DFT results

crystal, space group, system, functional, remark, result
PbBaCl4, "P4/mmm, tetragonal", -, optB88-vdW, without LO-TO splitting, highest zone-center phonon 197 cm⁻¹
silver antimony selenide (AgSbSe2), "C2/c, monoclinic", -, r2SCAN+rVV10, -, gap slope with pressure -206 meV/GPa; calculated gap slope with log volume 4.53 eV; hydrostatic bulk modulus 22.0 GPa
AuY4Ge8, "Pmm2, orthorhombic", -, r2SCAN, -, permittivity at 633 nm (ε1) -1.9; permittivity at 633 nm (ε2) 22
Ti2MnO6, "P4_2/mnm, tetragonal", -, r2SCAN+U, -, density 4.52 g/cm³; energy above competing phases 17 meV/atom
Ta26SmC27, "Cm, monoclinic", -, r2SCAN, 4f levels left out, calculated band gap 0.0 eV
C48H26N20, "P-1, triclinic", at 1.5 GPa, LDA, doubtful: the gap is so narrow that the bands may be crossed or inverted, calculated band gap 0.1 eV
HfNCl, R-3m, -, PET-MAD-S 1.6 (machine-learned potential), -, volume 18 Å³ per atom
K2RbAsCl6, "R3, rhombohedral", -, r2SCAN+rVV10, -, calculated least direct gap 3.94 eV
zinc metagermanate (ZnGeO3), "Amm2, orthorhombic", -, r2SCAN, without LO-TO splitting, highest zone-center phonon 847 cm⁻¹
ZnSc2GeO6, R3, -, r2SCAN, signs depend on the cell's orientation, electrons' part of the Pockels coefficient (r13) -0.46 pm/V; electrons' part of the Pockels coefficient (r51) -0.49 pm/V; electrons' part of the Pockels coefficient (r22) -0.03 pm/V; electrons' part of the Pockels coefficient (r11) -0.30 pm/V; electrons' part of the Pockels coefficient (r33) 0.56 pm/V; electrons' part of the Pockels coefficient (r41) 0.00 pm/V
Sc2NiRh, Fm-3m, -, r2SCAN, -, wavelength (dip in reflectance) 520 nm; reflectance (dip in reflectance) 29 %
Al2C, "R-3m, rhombohedral", -, r2SCAN, -, magnetic moment 0.0 μB per atom
NaRh4As3, P4/mmm, -, r2SCAN, -, formation energy -0.6 eV per atom
Y2CoAgC, P4/mmm, -, r2SCAN, -, reflectance (450 nm) 48 %; reflectance (550 nm) 43 %; reflectance (633 nm) 42 %; reflectance (650 nm) 41 %
TaWS3Te, P3m1, +2% uniaxial strain along [1-100], rVV10, -, lowest optical phonon at the zone centre (negative if imaginary) 20.74 cm⁻¹
dicalcium stannide (Ca2Sn), "Pnma, orthorhombic", Ca interstitial, r2SCAN with HSE06 band edges, further charges may be stable, transition level above valence band (+2/+1) 0.36 eV; transition level below conduction band (+2/+1) 0.03 eV; transition level above valence band (+1/0) 0.39 eV; transition level below conduction band (+1/0) 0.01 eV